compound & symmetry & case & functional & result \\
\hline
Co$_2$ScSbO$_6$ & R3 & - & r2SCAN+U & electron eff. mass (ab plane) 0.47 mₑ; electron effective mass m$_e$* along the c direction 0.76 mₑ \\
barium rhodium hafnium oxide (Ba$_3$Rh$_2$HfO$_9$) & P$\bar{3}$m1 & evaluated at temperature T = 300 K & r2SCAN & phonon frequency below which 50% of the heat is carried for a grain size of 100 nm 74 1/cm; phonon frequency below which 90% of the heat is carried for a grain size of 100 nm 284 1/cm \\
strontium samarium copper sulfide (SrSmCuS$_3$) & Pnma & - & r2SCAN & number of electrons in occupied 5d states per Sm atom 1.9; number of electrons in occupied 3d states per Cu atom 9.7; copper 3d band centre (filled states only, valence band top at zero) -1.78 eV; number of electrons in occupied 3p states per S atom 5.0; sulfur 3p band centre (filled states only, valence band top at zero) -2.80 eV \\
gallium titanium oxide (Ga$_4$TiO$_8$) & C2/m & - & r2SCAN & Frohlich constant for electrons 3.96; polaronic binding energy of a conduction electron 267 meV; hole–LO-phonon Fröhlich coupling α$_h$ 7.27; average LO phonon energy 63 meV \\
LaICl2 & P21/m & - & r2SCAN+rVV10 & energy spacing of the two uppermost valence bands 0.13 eV \\
SrEuH$_2$I$_2$ & P4mm & - & r2SCAN+rVV10 & principal component of the electric field gradient at the strontium site 3.23 ×10²¹ V/m²; electric field gradient asymmetry η at the strontium nucleus 0.00; Sr quadrupolar coupling constant C$_Q$ (absolute value) 23.8 MHz; Sr NQR frequency ν$_{NQR}$ (highest line) 3.97 MHz; principal component of the electric field gradient at the europium site 8.58 ×10²¹ V/m²; electric field gradient asymmetry η at the europium nucleus 0.00 \\
P-6m2 NbN(10-10) on Fm-3m GeTe(100) & - & - & r2SCAN+rVV10 & shortest distance across the interface 2.04 Å; interface dipole potential 0.808 eV \\
CaPd6Bi4 & P-6m2 & - & r2SCAN & Bader partial charge averaged over Ca sites 1.42 e; Bader partial charge averaged over Pd sites -0.36 e; Bader partial charge averaged over Bi sites 0.19 e \\
Ru-Zn compound Ru$_2$Zn$_3$ & P4$_1$32 & - & r2SCAN & principal component of the electric field gradient at the ruthenium site -6.75 ×10²¹ V/m²; electric field gradient asymmetry η at the ruthenium nucleus 0.00; Ru quadrupolar coupling constant C$_Q$ (absolute value) 75.1 MHz; Ru NQR frequency ν$_{NQR}$ (highest line) 22.5 MHz; principal component of the electric field gradient at the zinc site 6.67 ×10²¹ V/m²; electric field gradient asymmetry η at the zinc nucleus 0.29 \\
silver magnesium aluminum sulfide (AgMg$_2$AlS$_4$) & I$\bar{4}$2m & - & r2SCAN & ρ$_{calc}$ 2.96 g/cm3; E$_{compound}$ − E$_{competing}$ phases 7 meV per atom; atomisation energy per atom 3.99 eV atom⁻¹ \\
Ag-Zn compound Ag$_3$Zn$_4$ & P6$_3$/m & - & r2SCAN & ε″ (interband, 0.5 eV) 132; ε″ (interband, 0.75 eV) 78; ε″ (interband, 1 eV) 35; ε″ (interband, 1.25 eV) 20; ε″ (interband, 1.5 eV) 12; ε″ (interband, 2 eV) 7.1 \\
Ag-Al-Sn compound Ag$_{15}$Al$_4$Sn & P4/mmm & - & r2SCAN & number of electrons in occupied 4d states per Ag atom 9.8; occupied Ag 4d band centre relative to E$_F$ -5.23 eV; number of electrons in occupied 3p states per Al atom 2.6; occupied Al 3p band centre relative to E$_F$ -3.49 eV; number of electrons in occupied 5s states per Sn atom 1.7; occupied Sn 5s band centre relative to E$_F$ -7.41 eV \\